DFT results

Q: What does PET-MAD-S 1.6+D3(BJ) (machine-learned potential) give for AlBNP (P$\bar{6}$m2, No. 187)?
A: The unit cell volume (Z = 1) is 63.68 Å³.

Task: estimate the r2SCAN+rVV10 result for LiIn$_{2}$Al$_{3}$S$_{8}$ (R3m, No. 160).
Answer: volume of the conventional unit cell (hexagonal axes) 820.7 Å³ and number of atoms in the cell 42

Task: estimate the r2SCAN result for LiBO$_{2}$ (P4$_{1}$2$_{1}$2, No. 92).
Answer: unit-cell volume 345.1 Å³ and number of formula units Z 12

Task: estimate the HSE06 result for filled skutterudite PrFe$_{4}$P$_{12}$.
Answer: unit cell volume 465.8 Å³ and number of atoms in the cell 34

Q: What does r2SCAN give for La$_{5}$Se$_{7}$ (C2/m, No. 12)?
A: The volume of the unit cell (24 atoms) is 729.1 Å³.

Q: What does r2SCAN give for Ti$_{5}$Sb (Cmmm, No. 65)?
A: The cell volume V is 213.8 Å³, the number of atoms in the cell is 12 and the volume per atom is 17.82 Å³.

Q: What does r2SCAN+rVV10 give for LiDyTe$_{2}$ (R$\bar{3}$m, No. 166)?
A: The unit cell volume (hexagonal axes, 12 atoms) is 339.0 Å³ and the volume per atom is 28.25 Å³.

Task: estimate the PBE result for HfSi$_{4}$C$_{5}$ (Imm2, No. 44).
Answer: unit cell volume (20 atoms) 229.8 Å³

Task: estimate the r2SCAN result for Zr$_{3}$SbH (Pm$\bar{3}$m, No. 221).
Answer: volume of the unit cell (5 atoms) 88.80 Å³ and volume per atom 17.76 Å³

Task: estimate the r2SCAN result for Mg2Al3B10 (P6/mmm).
Answer: unit cell volume 131.8 Å³ and number of atoms in the cell 15

Task: estimate the HSE06 result for K$_{2}$Pd(CN)$_{4}$ (I4$_{1}$/amd, No. 141).
Answer: unit cell volume (44 atoms) 858.9 Å³ and volume per atom 19.52 Å³

Task: estimate the PBE result for Co10In3Ga2Si (Pm).
Answer: unit cell volume (Z = 1) 207.0 Å³

Task: estimate the r2SCAN result for CaLuHf2N4 (Imma).
Answer: unit cell volume 401.6 Å³, number of formula units Z 4 and volume per atom 12.55 Å³

Task: estimate the r2SCAN+rVV10 result for Mn2FeTe3 (Pmmn).
Answer: volume of the unit cell (Z = 2) 333.0 Å³ and volume per atom 27.75 Å³

Task: estimate the PBEsol result for Au$_{3}$InSbBi (P2$_{1}$/m, No. 11).
Answer: unit cell volume 267.7 Å³, number of formula units Z 2 and volume per atom 22.31 Å³

Task: estimate the SevenNet-l3i5 (machine-learned potential) result for NdAlH$_{6}$ (R$\bar{3}$m, No. 166) (remark: not the ground state).
Answer: unit cell volume (hexagonal axes) 222.2 Å³ and number of formula units Z 3

Q: What does HSE03 give for Ga$_{3}$B$_{2}$NAs$_{4}$ (R3m, No. 160)?
A: The unit cell volume (hexagonal axes) is 500.5 Å³ and the number of formula units Z is 3.

Q: What does PET-OMAD-S (machine-learned potential) give for BaAgBi (P63/mmc)?
A: The unit cell volume is 192.5 Å³, the number of formula units Z is 2 and the volume per atom is 32.08 Å³.

Task: estimate the r2SCAN result for ZrCu (Cm, No. 8).
Answer: cell volume 277.8 Å³ and number of atoms in the cell 16

Task: estimate the HSE06 result for Ni$_{6}$SiGa (P4/mmm, No. 123) (remark: doubtful).
Answer: unit cell volume 87.90 Å³ and number of atoms in the cell 8

Q: What does MS2 give for LaCuSn (F$\bar{4}$3m, No. 216)?
A: The unit-cell volume is 296.0 Å³, the number of atoms in the cell is 12 and the volume per atom is 24.67 Å³.

Task: estimate the LDA result for Mo2S2SeTe (P3m1).
Answer: unit-cell volume 115.3 Å³ and number of formula units Z 1

Q: What does CHGNet 0.3.0 (machine-learned potential) give for orthorhombic MnP?
A: The unit-cell volume (Z = 4) is 95.14 Å³.

Task: estimate the MACE-MPA-0+D3(BJ) (machine-learned potential) result for 1T-HfSe$_{2}$.
Answer: unit cell volume (Z = 1) 71.74 Å³